First-principles data

When MgHg4S5 (P3m1) is calculated with r2SCAN+rVV10, the wavenumber shift per unit pressure of the highest-lying mode is 7.7 cm-1/GPa, the Grüneisen parameter of the highest-frequency mode is 1.25, the lowest Grüneisen parameter among modes from 50 cm-1 upward is -2.3 and the volumetric elastic modulus is 61 GPa.